Calculated properties

monoclinic Y₃ONS₂ [C2/m, monoclinic]
functional: r2SCAN with HSE06 band edges
p-type limit of E_F − E_V: 1.88 eV
depth of the n-type pinning level below E_C: 0.02 eV

BiMg2ScO6 [R3]
functional: DFT (r2SCAN)
root-mean-square displacement of oxygen along the c axis at 298 K: 0.077 Å
r.m.s. amplitude of thermal vibration of O transverse to the c-axis at T = 298 K: 0.071 Å

tetragonal YMgSn₂ [P4/mmm, tetragonal]
functional: DFT (r2SCAN)
elastic constant C11: 77.2 GPa
elastic constant C12: 54.1 GPa
elastic constant C13: 43.1 GPa
elastic constant C33: 113 GPa
elastic constant C44: 24.2 GPa
elastic constant C66: 33.6 GPa

monoclinic Ba₄NdIr₃O₁₂ [C2/m, monoclinic]
functional: DFT (r2SCAN)
remark: 4f moments left out
maximum on-site magnetic moment: 0.46 Bohr magnetons
magnetic polarization J: 0.00 T
energy gain of the FM state over the most stable alternative spin configuration: -8 meV per magnetic atom

Y4Al4O11 [Pm], holes
functional: HSE06 + SOC
Seebeck coefficient at 900 K and a carrier concentration of 1e+18 cm⁻³: 662 μV K⁻¹
Seebeck coefficient at 900 K and a carrier concentration of 1e+19 cm⁻³: 464 μV K⁻¹
Seebeck coefficient at 900 K and a carrier concentration of 1e+20 cm⁻³: 269 μV K⁻¹
Seebeck coefficient at 900 K and a carrier concentration of 1e+21 cm⁻³: 92 μV K⁻¹

trigonal ordered Ga₀.₅Al₀.₅N [P3m1, trigonal]
functional: DFT-LDA
ΔH_f: -1.2 eV/atom

orthorhombic Al₄NP₂As [Pmm2, orthorhombic], -0.5% axial strain in the [001] direction
functional: DFT (r2SCAN)
lowest zone-center optical phonon frequency (negative if imaginary): 103.4 cm^-1

orthorhombic LaMnGa₄ [Cmcm, orthorhombic]
functional: DFT (r2SCAN)
average partial charge on lanthanum by Bader partitioning: 1.38 e
average partial charge on manganese by Bader partitioning: 0.21 e
average partial charge on gallium by Bader partitioning: -0.40 e